Task: estimate the r²SCAN+U shifted to the HSE06 gap result for CaBiCrO₅ [P2₁/c, No. 14].
Answer: refractive index at long wavelengths 2.07, electronic permittivity 4.30, refractive index at 589 nm 2.34, birefringence at long wavelengths 0.194, birefringence at 589 nm 0.521 and onset of direct absorption at 1 per μm 2.29 eV

Q: What does DFT-HSE06 give for Li₂TlPBr₆ [R3̄, No. 148] (remark: without LO-TO splitting)?
A: The highest zone-center phonon frequency is 332 cm⁻¹.

Q: What does r²SCAN+rVV10 give for the HfN (100)/MoSSe monolayer (Se side down) junction?
A: The unrelaxed work of separation is 1.18 J/m², the spacing is 2.93 Å, the work function of the contact is 2.24 eV and the change of vacuum level on adding the sheet is 2.52 eV.

Task: estimate the PET-OMat-S (machine-learned potential) result for Ag₂MnPbTe₄ [I4̄2m, No. 121].
Answer: lowest optical phonon at the zone centre (negative if imaginary) 31.65 cm⁻¹

Q: What does DFT-r2SCAN give for HfZr₅C₃N₃ [Cm, No. 8]?
A: The shortest distance from C to its first shell of neighbours is 2.290 Å and the longest distance from C to its first shell of neighbours is 2.347 Å.

Task: estimate the DFT-HSE06 result for Cs₂PtO₂ [I4/mmm, No. 139].
Answer: computed band gap 2.9 eV

Q: What does DFT-r2SCAN give for the (110) surface plane of Sr₂ZnTeO₆ [C2/m, No. 12] (top layer a half layer of Zn, then O, from the bulk band edges)?
A: The surface electron affinity is 3.0 eV.

Q: What does DFT-r2SCAN give for a neutral S vacancy defect in MgNb₂S₄ [Pnnm, No. 58] (4g position, fractional coordinates 0.33, 0.87, 0, S-rich chemical potential)?
A: The unrelaxed formation energy is 3.90 eV and the change of net moment is 0.0 μB.